DFT results

- Hf3Fe2In3 in P-62m: r²SCAN + SOC orbital moment per Fe atom (M ∥ c) 0.064 μB, Fe orbital moment for magnetization along the a axis 0.082 μB
- CaSiAs2 in I-42d, No. 122: DFT-r2SCAN hole effective mass in the ab plane 0.58 m₀, hole effective mass along the c axis 0.20 m₀
- C12H8F2OS in P-1, No. 2: r²SCAN+rVV10 electron m* at 24° relative to the a axis 4.0 m₀, effective electron mass at 10° to the [111] direction 4.9 m₀, effective electron mass at 7° to the [01−1] direction 14 m₀
- Zn6NiIrBa2 in R-3m, No. 166: MACE-MPA-0 (machine-learned potential) arithmetic mean of the Voigt and Reuss shear moduli 22.29 GPa, polycrystalline Young's modulus (Hill) 58.34 GPa, C11 85.08 GPa, C12 25.76 GPa, C13 41.39 GPa, C33 70.57 GPa
- Ba5(BO3)3(CN) in C2221: DFT-r2SCAN density 4.77 g/cc, energy relative to competing phases 20 meV/atom, cohesive energy 6.22 eV/atom
- AgCuPt2Mn4 in C222, No. 21, +3% (001) biaxial strain, out-of-plane dimension fixed: DFT-PBEsol magnetization M 0.02 μB/atom
- non-crystalline Ge37As14Te29Se20: r²SCAN with HSE06's shift (remark: a learned potential made the glass; this method failed a lab check: Tauc gap, between like materials) theoretical Tauc gap energy E_T 0.700 eV
- Li2Cu2PoO6 in C2/m: DFT-HSE06 size of the largest magnetic moment inside any copper atomic sphere 0.72 μB, size of the largest magnetic moment inside any oxygen atomic sphere 0.12 μB
- WTi in P21/m, No. 11: DFT-r2SCAN per-atom electron population of the occupied Ti(3d) states 2.9, E_F-referenced center of mass of the occupied Ti 3d partial DOS -1.31 eV, per-atom electron population of the occupied W(5d) states 5.1, E_F-referenced center of mass of the occupied W 5d partial DOS -2.15 eV
- BaPtF6 in R-3: DFT-r2SCAN Fröhlich α (holes) 16.7, mean longitudinal optical phonon energy 29 meV
- ZrSi2(010) grown on As2Te3(201): r²SCAN+rVV10 shortest interatomic distance across the interface 2.57 Å, potential step due to the interface dipole -1.16 eV
- Ga3Zn5Y2 in Ibam, No. 72: DFT-r2SCAN absorption cross section per unit volume of a small sphere in water from 400 to 700 nm 14 μm²/μm³, absorption cross section per unit volume of a small sphere in water from 700 to 1350 nm 6.0 μm²/μm³
- CrLaO3 in R-3c, No. 167: r²SCAN+U percentage change in lattice constant a for a volume change of 1% 0.32, percent change in lattice parameter c per 1% change in volume 0.37
- BaSrGe3 in Cmcm: DFT-r2SCAN bulk modulus 38 GPa
- Ni4AuPdRh2Ge4 in I4mm, No. 107, +0.8% biaxial strain parallel to (001): DFT-PBEsol lowest optical-branch frequency at the BZ center (negative for an imaginary mode) 64.59 1/cm
- PuLiI4 in P2/m, No. 10: r²SCAN+rVV10 ΔH_f -1.38 eV/atom